Computed values

| Formula | Space group | Method | Conventional cell volume (hexagonal axes) [Å³] | Number of formula units Z |
|---|---|---|---|---|
| ScNbCo2Sb2 | R3m | DFT (LDA) | 305.9 | 3 |